Al4TaC5 (aluminum tantalum carbide) (space group I4/m) was studied in MS0, where its N(E) within ~0.2 eV of E_F equals 0.466 states/eV per atom.

BeTa (space group Cmcm) was studied in DFT (PBEsol), where its N(E) within ~0.2 eV of E_F equals 0.696 states/eV per atom, its average Fermi velocity equals 4.235 10⁵ m/s, its ħω_p (directional average) equals 5.266 eV and its orientation-averaged ρλ product equals 8.512 10⁻¹⁶ Ω m².

Within BEEF-vdW, Mn8Ge (space group I4/mmm) is found to have a N(E) within ~0.2 eV of E_F of 1.323 states/eV per atom.

Within DFT (PBEsol), the Y-Zr-Rh-Zn compound YZr2Rh4Zn (space group R-3m) is found to have a N(E) within ~0.2 eV of E_F of 0.711 states/eV per atom.

LaCoGe (space group P4/nmm) was studied in DFT (LDA), where its N(E) within ~0.2 eV of E_F equals 0.579 states/eV per atom, its spin polarization near the Fermi level equals 21.54 % and its largest on-site spin moment equals 0.490 Bohr magnetons.

UNI (space group P4/nmm) was studied in rVV10 (remark: doubtful), where its N(E) within ~0.2 eV of E_F equals 1.199 states/eV per atom and its spin polarization near the Fermi level equals 100 %.

Within DFT (PBEsol), the La-In compound LaIn (space group Cmcm) is found to have a N(E) within ~0.2 eV of E_F of 1.259 states/eV per atom, an average Fermi velocity of 1.989 10⁵ m/s, a ħω_p (directional average) of 2.302 eV and an orientation-averaged ρλ product of 26.93 10⁻¹⁶ Ω m².

the V-Rh compound VRh (space group Pm-3m) (in the unit cell of VCo) was studied in BLYP, where its N(E) within ~0.2 eV of E_F equals 1.375 states/eV per atom, its average Fermi velocity equals 3.380 10⁵ m/s, its spin polarization near the Fermi level equals 45.83 % and its largest on-site spin moment equals 1.192 Bohr magnetons.

Within rVV10, TiSnS3Se (space group Pm) (pressure: 2 GPa) is found to have a N(E) within ~0.2 eV of E_F of 0.260 states/eV per atom.

La4Cu3Ge (lanthanum copper germanide) (space group Pmm2) (+2.4% equibiaxial strain in (001), other strain components zero) was studied in DFT (r2SCAN), where its N(E) within ~0.2 eV of E_F equals 1.111 states/eV per atom.

Within DFT (LDA), the V-Al compound V5Al (space group Cmmm) is found to have a N(E) within ~0.2 eV of E_F of 1.035 states/eV per atom.

Nb3Co2NiSi3 (niobium cobalt nickel silicide) (space group P3m1) (uniaxial ε_[0001] = +2%, ε_⊥ = 0) was studied in optB88-vdW, where its N(E) within ~0.2 eV of E_F equals 0.403 states/eV per atom.

Within mBEEF, a (11-20)-oriented film of LaCrAs2 (lanthanum chromium arsenide) (roughly 8 angstroms thick, using the ordered phase's crystallographic axes) is found to have a N(E) within ~0.2 eV of E_F of 0.322 states/eV per atom, a spin polarization near the Fermi level of 42.29 % and a largest on-site spin moment of 3.434 Bohr magnetons.

the Fe-Zn compound Fe3Zn (space group I4/mmm) was studied in DFT (PBEsol), where its N(E) within ~0.2 eV of E_F equals 0.725 states/eV per atom, its average Fermi velocity equals 3.118 10⁵ m/s, its spin polarization near the Fermi level equals -27.61 %, its largest on-site spin moment equals 2.361 Bohr magnetons and its ΔE relative to Fm-3m equals -16.00 meV atom⁻¹.

Ta3HfW2 (space group P4/mmm) was studied in optB88-vdW, where its N(E) within ~0.2 eV of E_F equals 1.042 states/eV per atom.